| Formula | Space group | System | Theory | Remark | Result | lab value |
|---|---|---|---|---|---|---|
| SnNa2OTe | Immm, No. 71 | - | r²SCAN | - | density 4.07 g/cm³; energy above competing phases 198 meV/atom; cohesive energy 3.16 eV/atom | - |
| intermetallic GdNiZn | P-62m, No. 189 | - | r²SCAN | the magnetic order is undecided | largest atomic moment 7.09 μB; magnetisation 0.00 T; size of the spin polarisation at Fermi level 0.0 %; lead of parallel spins over the best other order -3 meV per magnetic atom | - |
| antifluorite Na2Se | Fm-3m | +2% biaxial strain in the (001) plane | GGA-PBEsol | - | longitudinal speed of sound in a polycrystal 4.020 km/s; transverse speed of sound in a polycrystal 2.380 km/s; elastic Debye temperature 262.7 K | - |
| Cs4GeI3Br3 | R3c, No. 161 | - | r²SCAN | - | electronic permittivity by r2SCAN 3.25 | - |
| NH4GeF3 | R3m, No. 160 | - | r²SCAN | - | density 1.64 g/cm³; cohesive energy 3.67 eV/atom | - |
| NaSbSe2 | R-3m | - | HSE06 | - | calculated least direct gap 1.41 eV | NaSbSe2 (Fm-3m): band gap 1.3 eV (298 K, approximate) |
| K4TaSe4F | P-43m | gap: G0W0, wavelength: 589, thickness: 500 | r2SCAN with independent particles and G0W0's gap, at long wavelengths | - | long-wave refractive index by independent particles 1.85; long-wave birefringence by independent particles 0.000 | - |
| BeNa2SiSe4 | I-42m, No. 121 | - | r²SCAN | - | volume 21.5 Å³ per atom | - |
| intermetallic TiTaAl2 | I4/mmm, No. 139 | - | GGA-PBEsol | - | volume 16.0 Å³ per atom | - |
| calcium chromium fluoride CaCrF4 | P4/mcc, No. 124 | - | r²SCAN | - | net magnetic moment 0.00 μB per atom | - |
| B1 magnesium selenide | - | pressure: 4.5 GPa | GW (G₀W₀@LDA) | - | calculated smallest direct gap 4.073 eV | MgSe (zinc blende, F-43m) at ambient pressure: band gap 4.05 eV (300 K) |
| scandium ruthenium boride ScRu3B2 | P6/mmm, No. 191 | - | r²SCAN | - | net magnetic moment 0.00 μB per atom | - |
| HfSnO4 | P21/c | +2% uniaxial strain along [001] | GGA-PBEsol | - | static dielectric constant 18.7 | - |
| PbS | P63/mmc | - | PET-OMAD-S (machine-learned potential) | - | formation energy -0.50 eV per atom | PbS (Fm-3m): formation enthalpy -100.4 kJ/mol (298 K) |
| AlInPAs | P3m1, No. 156 | (0001) plane strained biaxially by +1.5% | GGA-PBEsol | - | bulk modulus 63 GPa | - |
| intermetallic InAuPdAg | P3m1, No. 156 | - | GGA-PBEsol | without LO-TO splitting | highest zone-center phonon frequency 193 cm⁻¹ | - |
| intermetallic Ca2Mg2Pd | I4/mmm, No. 139 | - | r²SCAN | - | density 3.08 g/cm³; energy above competing phases 98 meV/atom; cohesive energy 2.64 eV/atom; states at Fermi level 0.51 per eV per atom | - |
| CdPbO3 | R-3c | - | MACE-MPA-0 (machine-learned potential) | - | lowest optical phonon at the zone centre (negative if imaginary) -162.4 cm⁻¹ | - |
| Ca3SiBr | P3m1 | - | r²SCAN | - | density 2.38 g/cm³; cohesive energy 3.21 eV/atom | - |
| AlPN2 | Cc, No. 9 | - | HSE06 | - | calculated band gap 3.15 eV | - |
| francium iron fluoride FrFeF3 | C2/m, No. 12 | - | r2SCAN+U | - | density 6.25 g/cm³; energy above competing phases -3 meV/atom | - |
| barium selenide (BaSe) | Cmcm, No. 63 | - | HSE06 | - | calculated band gap 2.57 eV | BaSe (phase not stated): band gap 3.42 eV (2 K, indirect, X-Γ) |
| CuBaTeF | P4/nmm, No. 129 | - | r2SCANh | - | calculated least direct gap 1.89 eV; density 6.27 g/cm³; energy above competing phases -30 meV/atom | band gap 2.3 eV (P4/nmm, 298 K, bulk) |
| YNiSb | F-43m | +1.2% biaxial strain in the (001) plane | PET-OMAD-S (machine-learned potential) | - | energy relative to the unstrained cell 3.963 meV/atom; mean in-plane stress, positive in tension 2.511 GPa | - |